Simulation summary

r²SCAN, harmonic, at constant volume gives Ta9O21(PO4) in I-4, no. 82 a harmonic heat capacity at 298 K by r2SCAN of 640 J/(mol K). r²SCAN, harmonic, at constant volume gives antifluorite Li2Te a harmonic heat capacity at 298 K by r2SCAN of 67.5 J/(mol K). r²SCAN, harmonic, at constant volume predicts that LaRhPtGeSi in P4/nmm, no. 129 has a harmonic heat capacity at 298 K by r2SCAN of 117.0 J/(mol K). r²SCAN, harmonic, at constant volume predicts that NaBa3SbO6 in R-3c, no. 167 has a harmonic heat capacity at 298 K by r2SCAN of 232 J/(mol K). r²SCAN, harmonic, at constant volume predicts that CaNiN in P4/mmm, no. 123 (at: M) has a harmonic heat capacity at 298 K by r2SCAN of 60.3 J/(mol K). r²SCAN+rVV10, harmonic, at constant volume gives In2Al2Si3O10 in Fdd2, no. 43 a harmonic heat capacity at 298 K by r2SCAN of 280 J/(mol K). r²SCAN, harmonic, at constant volume predicts that AlGeSbO6 in P312, no. 149 has a harmonic heat capacity at 298 K by r2SCAN of 150.3 J/(mol K). r²SCAN, harmonic, at constant volume predicts that NaBi2InO6 in P3, no. 143 (element: Bi) has a harmonic heat capacity at 298 K by r2SCAN of 208 J/(mol K). r²SCAN+rVV10, harmonic, at constant volume predicts that CsPaSe3 in Pm-3m, no. 221 (element: Cs) has a harmonic heat capacity at 298 K by r2SCAN of 121.5 J/(mol K). r²SCAN+rVV10, harmonic, at constant volume gives PbSbO2I in Cmcm (element: Sb) a harmonic heat capacity at 298 K by r2SCAN of 111.5 J/(mol K). r²SCAN+rVV10, harmonic, at constant volume gives KIrTe2 in P-3m1, no. 164 (element: Te) a harmonic heat capacity at 298 K by r2SCAN of 96.4 J/(mol K). r²SCAN, harmonic, at constant volume gives CsCdP in Cmcm, no. 63 a harmonic heat capacity at 298 K by r2SCAN of 71.4 J/(mol K). r²SCAN, harmonic, at constant volume predicts that TiO2-II has a harmonic heat capacity at 298 K by r2SCAN of 55.2 J/(mol K). In experiments on TiO2 (phase not stated), the heat capacity is 55 J/(mol K) (298 K). r²SCAN, harmonic, at constant volume predicts that Ca2Si in Fm-3m, no. 225 has a harmonic heat capacity at 298 K by r2SCAN of 70.2 J/(mol K). r²SCAN, harmonic, at constant volume gives TaNiGe in Pnma, no. 62 (element: Ge) a harmonic heat capacity at 298 K by r2SCAN of 69.6 J/(mol K). r²SCAN+rVV10, harmonic, at constant volume predicts that Tl2SrI4 in I4/mmm, no. 139 has a harmonic heat capacity at 298 K by r2SCAN of 173.6 J/(mol K). r²SCAN, harmonic, at constant volume gives stannite Cu2HgGeS4 a harmonic heat capacity at 298 K by r2SCAN of 182.4 J/(mol K). r²SCAN, harmonic, at constant volume predicts that NaLaSe2 in R-3m, no. 166 (element: Na) has a harmonic heat capacity at 298 K by r2SCAN of 96.8 J/(mol K). r²SCAN+rVV10, harmonic, at constant volume gives Tl2PdSnSe4 in I4/mcm, no. 140 (element: Tl) a harmonic heat capacity at 298 K by r2SCAN of 192.8 J/(mol K). r²SCAN, harmonic, at constant volume predicts that Li2PtH2 in Immm has a harmonic heat capacity at 298 K by r2SCAN of 81.5 J/(mol K). r²SCAN, harmonic, at constant volume gives CsCl-type LiTl (at: M) a harmonic heat capacity at 298 K by r2SCAN of 46.8 J/(mol K). r²SCAN+rVV10, harmonic, at constant volume predicts that NbRuSb in F-43m, no. 216 has a harmonic heat capacity at 298 K by r2SCAN of 69.6 J/(mol K). r²SCAN, harmonic, at constant volume predicts that NaGeO(AsO4) in C2/c, no. 15 has a harmonic heat capacity at 298 K by r2SCAN of 144.8 J/(mol K). r²SCAN+rVV10, harmonic, at constant volume predicts that KI2O5F in Pc, no. 7 has a harmonic heat capacity at 298 K by r2SCAN of 181.8 J/(mol K). r²SCAN+rVV10, harmonic, at constant volume gives Li4NbSe2Cl3 in R3m a harmonic heat capacity at 298 K by r2SCAN of 228 J/(mol K). r²SCAN+rVV10, harmonic, at constant volume gives Li2ZnGeTe4 in I-4, no. 82 a harmonic heat capacity at 298 K by r2SCAN of 185.6 J/(mol K). r²SCAN, harmonic, at constant volume predicts that Pt2CuAl in I4/mmm, no. 139 has a harmonic heat capacity at 298 K by r2SCAN of 93.6 J/(mol K). r²SCAN, harmonic, at constant volume predicts that LiZnPO4 in Pnma has a harmonic heat capacity at 298 K by r2SCAN of 119.7 J/(mol K). r²SCAN+rVV10, harmonic, at constant volume gives NaSnP in R3m, no. 160 a harmonic heat capacity at 298 K by r2SCAN of 70.2 J/(mol K). r²SCAN, harmonic, at constant volume gives LiVN2 in Pna21, no. 33 a harmonic heat capacity at 298 K by r2SCAN of 69.6 J/(mol K). r²SCAN, harmonic, at constant volume predicts that YbMgGe in Pnma has a harmonic heat capacity at 298 K by r2SCAN of 71.1 J/(mol K). r²SCAN, harmonic, at constant volume predicts that BaLaAl2O6 in P4/mmm, no. 123 has a harmonic heat capacity at 298 K by r2SCAN of 197 J/(mol K).